Calculated properties

Formula	Space group	Theory	Result
NaLuTe2	P63/mmc	r²SCAN	unit cell volume 250.1 Å³; number of formula units Z 2
KNa2PuCl6	R3, No. 146	r2SCAN+U	unit cell volume (hexagonal axes, 30 atoms) 868.8 Å³
Sn5C2Ge3	Cm, No. 8	PBEsol	unit cell volume (20 atoms) 454.4 Å³
CaLaNi2Si4	Amm2, No. 38	PET-OMat-S (machine-learned potential)	unit cell volume (Z = 2) 280.0 Å³
Ru3ZnSi2	P4/mmm, No. 123	PBEsol	unit cell volume (6 atoms) 75.67 Å³; volume per atom 12.61 Å³
RbAgZnO2	I4mm, No. 107	PBEsol	unit cell volume 181.9 Å³; number of formula units Z 2
PtCdSeTe	P4/mmm, No. 123	PBEsol	unit cell volume 86.21 Å³; number of atoms in the cell 4; volume per atom 21.55 Å³
Au8MnCu3	C2/m, No. 12	PBEsol	unit cell volume (24 atoms) 369.4 Å³